Calculated properties

Crystal	Space group	Functional	Result
CsHf4O7N	C2/c, no. 15	r2SCAN	unit-cell volume (Z = 4) 920.9 Å³
Al-Cu compound AlCu	P-1, no. 2	EAM (force field)	unit-cell volume 134.4 Å³; number of formula units Z 5; volume per atom 13.44 Å³
Mn-Ni-Al compound MnNi6Al	Fm-3m, no. 225	r2SCAN	unit-cell volume 353.6 Å³; number of atoms in the cell 32; volume per atom 11.05 Å³
SiSn	Cm, no. 8	PBE	unit-cell volume 448.6 Å³; number of formula units Z 8
lanthanum manganese rhodium phosphide (LaMn3Rh3P4)	P-6m2, no. 187	PBEsol	unit-cell volume (11 atoms) 146.1 Å³; volume per atom 13.28 Å³
Be3Al2F12	R-3c	r2SCAN	unit-cell volume (hexagonal axes, Z = 6) 1258 Å³
antifluorite K2Se	-	optB86b-vdW	unit-cell volume (Z = 4) 444.7 Å³
wurtzite BP	-	PBE	unit-cell volume (Z = 2) 47.07 Å³
Ti-Al-Pb compound Ti5AlPb2	I4/mcm, no. 140	r2SCAN	unit-cell volume 597.4 Å³; number of formula units Z 4
zinc rhodium selenide (ZnRh2Se4)	C2/m, no. 12	r2SCAN	unit-cell volume 273.7 Å³; number of atoms in the cell 14; volume per atom 19.55 Å³
SrCaBe2O4	I-4	r2SCAN+rVV10	unit-cell volume (16 atoms) 169.9 Å³; volume per atom 10.62 Å³
PbCdSSe	R3m, no. 160	vdW-DF-C09	unit-cell volume (hexagonal axes) 292.5 Å³; number of formula units Z 3; volume per atom 24.38 Å³
Y4Fe16B3C	P-6m2, no. 187	PBE	unit-cell volume 309.1 Å³; number of atoms in the cell 24
Ag-Zn compound AgZn5	Cmmm, no. 65	r2SCAN	unit-cell volume (12 atoms) 175.4 Å³; volume per atom 14.62 Å³
CdZnGeS4	I-4, no. 82	HSE06	unit-cell volume (14 atoms) 317.8 Å³
Ag2TlAsS4	I222, no. 23	r2SCAN	unit-cell volume (16 atoms) 382.1 Å³; volume per atom 23.88 Å³